Calculations on Mo2Sb3 (R-3c, rhombohedral) with PBEsol+DMFT yield an electronic specific heat coefficient of 15.430 mJ/(mol K²).
With DFT-r2SCAN, we obtain for CoTaSi (Pnma, orthorhombic) an energy above the hull (EAH) of 0.0 meV atom⁻¹, an E_coh per atom of 6.46 eV per atom, a density of states at the Fermi energy of 0.22 per eV per atom, a band value of the electronic specific heat coefficient of 1.53 mJ/(mol K²), a theoretical density of 11.38 g/cc and a formation energy E_f calculated with spin–orbit coupling (SOC) of -0.677 eV per atom.